r2SCAN+rVV10 with HSE06 band edges gives a Mo-site vacancy in MoWS4 (P-3m1, trigonal) a luminescence band width at room temperature for capture of an electron by the defect with charge -1 of 0.24 eV.
r2SCAN with HSE06 band edges predicts that a Ge-site vacancy in olivine-type Mg2GeS4 (remark: further charges may be stable) has a luminescence band width at room temperature for capture of an electron by the defect with charge +1 of 0.53 eV.
r2SCAN with HSE06 band edges gives substitutional C on the O site in BiAg3O3 (I41, tetragonal) (site 8b at 0.04 0.91 0.66) a full width at half maximum of the emission band at room temperature for hole capture at charge -2 of 0.31 eV.
r2SCAN with HSE06 band edges predicts that Cr vacancy in AgBiCr2O8 (I-4) (site 2d at 0 0.5 0.75) (remark: By its imaginary polar vibration the perfect crystal would distort at 0 K, and these numbers are for the undistorted form) has a luminescence band width at room temperature for capture of an electron by the defect with charge -5 of 0.33 eV.
r2SCAN+rVV10 with HSE06 band edges predicts that a H-site vacancy in C7H6N4Zn (C2/c, monoclinic) (site 8f at 0.01 0.24 0.88) has a luminescence band width at room temperature for capture of an electron by the defect with charge +1 of 0.49 eV.
r2SCAN with HSE06 band edges predicts that an O-site vacancy in lithium niobite (NbLiO2) has a full width at half maximum of the emission band at room temperature for hole capture at charge -1 of 0.37 eV.
r2SCAN with HSE06 band edges predicts that F on O's site in Tb3WO6(BO3) (P63) (site 6c at 0.2 0.73 0.67) (remark: further charges may be stable) has a full width at half maximum of the emission band at room temperature for hole capture at charge 0 of 0.67 eV.
HSE06 predicts that substitutional O on the F site in orthorhombic YF3 (site 4c at 0.48 0.25 0.91) has a luminescence band width at room temperature for capture of an electron by the defect with charge 0 of 0.85 eV.
r2SCAN with HSE06 band edges gives substitutional F on the O site in SrBi6O20P4 (P-1, triclinic) (site 2i at 0.32 0.91 0.9) (remark: further charges may be stable) a full width at half maximum of the emission band at room temperature for hole capture at charge -1 of 0.62 eV.
r2SCAN with HSE06 band edges gives C vacancy in rhombohedral Al4C3 (R-3m) (site 6c at 0 0 0.22) (remark: further charges may be stable) a full width at half maximum of the emission band at room temperature for hole capture at charge +1 of 0.40 eV.
r2SCAN with HSE06 band edges gives a Ca-site vacancy in Ca3Na2Si6O16 (P-1, triclinic) (site 2i at 0.47 0.62 0.62) a luminescence band width at room temperature for capture of an electron by the defect with charge -1 of 0.85 eV.
r2SCAN with HSE06 band edges gives antisite As on the Al sublattice in CuPt-ordered AlGaAs2 a full width at half maximum of the emission band at room temperature for hole capture at charge 0 of 0.21 eV.
r2SCAN with HSE06 band edges predicts that W on Ta's site in CsBa2Ta3O10 (P4/mmm) (site 2h at 0.5 0.5 0.21) (remark: further charges may be stable) has a full width at half maximum of the emission band at room temperature for hole capture at charge 0 of 0.70 eV.
r2SCAN with HSE06 band edges predicts that substitutional Cl on the O site in VGaO4 (Cmcm, orthorhombic) (site 8f at 0 0.24 0.03) (remark: further charges may be stable) has a full width at half maximum of the emission band at room temperature for hole capture at charge 0 of 0.64 eV.
r2SCAN with HSE06 band edges gives substitutional In on the Zn site in ZnCN2 (I-42d, tetragonal) a full width at half maximum of the emission band at room temperature for hole capture at charge -1 of 0.67 eV.
r2SCAN with HSE06 band edges predicts that Sr on Ag's site in Ag2Ti4O9 (C2/m) (site 4i at 0.06 0 0.16) (remark: further charges may be stable) has a full width at half maximum of the emission band at room temperature for hole capture at charge 0 of 0.56 eV.